Calculated properties

PET-OMAD-S (machine-learned potential) gives Pb<sub>4</sub>Te<sub>3</sub>Se (Pm-3m, #221) (remark: doubtful: the cell and its end members may not have kept one structure) a mixing energy relative to PbSe and PbTe in the Fm-3m structure of 20.77 meV/atom.